compound	space group	method	remark	magnetic moment per formula unit [μB]
In6Ca2BaO12	P-6, no. 174	HSE06	-	0.00
Pr2CsTe2I3	Cmcm, no. 63	r2SCAN	4f moments left out	0.00
Fe8Ni3TeO18	P3, no. 143	r²SCAN+U	the magnetic order is undecided	2.00
NbNOF6	I2_13, no. 199	r²SCAN+rVV10	-	0.00
wurtzite BeO	P63mc	r2SCAN	-	0.00
In3Hf6C4	P-6m2, no. 187	r2SCAN	-	0.00
Cu3MnNi4	Fmm2, no. 42	AM05	another spin order may be lower	5.05
AuCsGeSe3	C2/m, no. 12	HSEsol	-	0.00
Co2Sb2Se5	Pmn2_1, no. 31	r²SCAN+rVV10	-	0.00
NpRh2Ge2	I4/mmm	HSE06	-	4.34
BiK3As6Se12	P-3, no. 147	r²SCAN+rVV10	-	0.00
Mn2Y3N5	Immm, no. 71	r2SCAN	-	0.00
LiSnBi	F-43m	r2SCAN	-	0.00
Ir3Zr2Hf	Immm, no. 71	r2SCAN	-	0.00
LiCa7V8O16	C2/m	r2SCAN	-	0.00
Y4N2Te3	Pnma	r2SCAN	-	0.00
NiBaO2	Cmcm, no. 63	r2SCAN	-	0.00
Al4Si3O12	I-42d	r2SCAN	-	0.00
AlGa24In7N32	P-43m, no. 215	r²SCANh	-	0.00
Ir2CsO6	Fd-3m, no. 227	r2SCAN	the magnetic order is undecided	0.87
Ni2Ba3O6	I4/mmm, no. 139	BEEF-vdW	other calculations of this phase find no net moment	1.90
Mo2YN5	Pmmn, no. 59	r2SCAN	-	0.00
PdCuNdO4	C2/c, no. 15	PBE	4f moments left out	0.00
lead monofluoride	R-3m, no. 166	r²SCAN+rVV10	-	0.3
AlFeHfMo	P4mm, no. 99	HSE06	another spin order may be lower	2.16
CrTa2HfC4	C2/m, no. 12	HSE06	another spin order may be lower	2.43
AuK4Cs5	I4/mmm, no. 139	r2SCAN	the magnetic order is undecided	0.35
AlCoIrHf	F-43m, no. 216	PBEsol	other calculations of this phase find no net moment	0.98
ZnAlAsSe	R3m	HSE06	-	0.00
CrMnMg2Te4	I-42m, no. 121	PBE	-	0.00
Ni6MgO7	R-3, no. 148	r²SCAN+U	-	0.00
orthorhombic perovskite iron(II) titanate	-	TPSS	not the ground state	4.0